Calculated properties

Calculations on Hf8MnCo2 [C2/m] with r2SCAN meta-GGA yield a resistivity times mean free path along worst axis of 23.3 ×10⁻¹⁶ Ω m².
Calculations on Ruddlesden-Popper Sr3Fe2O6 [I4/mmm] with UppASD on a fit to orders in HSE06 yield a Néel temperature that the spin dynamics takes of 453 K, a frequency of the highest magnons at 300 K of 15.2 THz and a width of the highest magnons' line at 300 K of 1.8 THz.
Calculations on MgZr5Sn3 [P6_3/mcm] with r2SCAN meta-GGA yield a plasma frequency of 2.48 eV, a rms Fermi velocity of 2.59 ×10⁵ m/s, a resistivity times mean free path of 23.2 ×10⁻¹⁶ Ω m², a lowest plasma frequency of 1.46 eV, a highest plasma frequency of 3.77 eV and a resistivity times mean free path along best axis of 11.2 ×10⁻¹⁶ Ω m².
With r²SCAN+rVV10, we obtain for amorphous H50N20C15Si15 at 2.302 g/cm³ (remark: a learned potential made the glass) a Young's modulus of 139 GPa, a mean coordination of 3.70, a mean bond length of 1.734 Å, a formation energy of -0.405 eV/atom and a pressure of 13 GPa.
Calculations on arsenic triiodide [R-3] with r²SCAN shifted to the HSE06 gap+SOC yield a refractive index at 589 nm (across c) of 3.39 and a refractive index at 589 nm (along c) of 3.13. When it is measured, the refractive index is 2.59 (hexagonal, at 589 nm, in the basal plane, approximate) and the refractive index is 2.23 (D0_5 type, single crystal, along c).
With r2SCAN meta-GGA, we obtain for Lu5Ga3O [I4/mcm] an interband ε2 (3 eV) of 6.7 and an interband ε2 (5 eV) of 7.2.
With r²SCAN+rVV10, we obtain for Zn11(CN2)10(OH)F [Imm2] a density of 3.41 g/cm³, an energy above competing phases of 21 meV/atom and a cohesive energy of 4.79 eV/atom.
Calculations on the (1 1 2) kesterite-type copper magnesium tin selenide surface with r2SCAN meta-GGA (remark: may be polar) yield a surface energy of 0.48 J/m².
With r²SCAN+rVV10, we obtain for strontium monocarbide [C2/m] an elastic constant (C11) of 52.1 GPa, an elastic constant (C12) of 10.2 GPa, an elastic constant (C13) of 16.9 GPa, an elastic constant (C22) of 59.3 GPa, an elastic constant (C23) of 7.1 GPa and an elastic constant (C33) of 51.3 GPa.
Calculations on amorphous (Ga2O3)0.233(ZnO)0.45(In2O3)0.163(Al2O3)0.155 with r²SCAN with HSE06's shift (remark: a learned potential made the glass) yield a refractive index at 633 nm of 1.921.
With r²SCAN+rVV10 with HSE06 band edges, we obtain for a film of cubic GaAs(111)B on trigonal La2O3(0001) a valence offset (film less substrate) of 2.57 eV and a conduction offset (film less substrate) of -1.39 eV.
With r2SCAN meta-GGA, we obtain for RbMgAlP2 [P21/c] a density of 2.69 g/cm³ and a cohesive energy of 3.38 eV/atom.